Formula, Symmetry, Functional, Volume of the conventional unit cell (10 atoms) [Å³]
orthorhombic Sr2ZrHfO6, Pmm2, DFT-PBEsol, 139.8